Calculated properties

formula & space group & method & volume [Å³ per atom] \\
\hline
GaOF & Fddd & r²SCAN & 10 \\